Q: What does r²SCAN+rVV10 give for the Cs$_{2}$PtC$_{2}$(10$\bar{1}$0) (P$\bar{3}$m1)/AlGa$_{3}$N$_{4}$(010) (Cm) [wurtzite (11-20)] interface?
A: The work of separation is 0.30 J/m^2, the d$_{min}$ (film–substrate) is 3.45 Å and the interface dipole Δ is -1.26 eV.

Task: estimate the r²SCAN+rVV10 result for I-42d CuAlS2(110) on I-4 Cu2ZnSnS4(100).
Answer: work of separation 0.642 J/m^2, d$_{min}$ (film–substrate) 2.14 Å and interface dipole Δ 0.509 eV

Q: What does r²SCAN+rVV10 give for the Pt(100) (Fm$\bar{3}$m)/NbP(103) (I4$_{1}$md) interface, coincidence cell 2?
A: The work of separation is 4.17 J/m^2, the d$_{min}$ (film–substrate) is 2.24 Å and the Φ(film) − Φ(substrate) is 0.825 eV.

Task: estimate the r²SCAN+rVV10 result for the SnSe$_{2}$(0001) (P$\bar{3}$m1)/TiO$_{2}$(101) (I4$_{1}$/amd) interface.
Answer: work of separation 0.268 J/m^2, d$_{min}$ (film–substrate) 2.96 Å and interface dipole Δ -0.144 eV